Calculated properties

Task: estimate the PBEsol result for RuCo₈ (space group I4/mmm, tetragonal).
Answer: cell volume (18 atoms) 192.8 Å³

Q: What does rev-vdW-DF2 give for AlGaS3 (space group R3m)?
A: The cell volume (hexagonal axes, Z = 3) is 279.2 Å³ and the volume per atom is 18.61 Å³.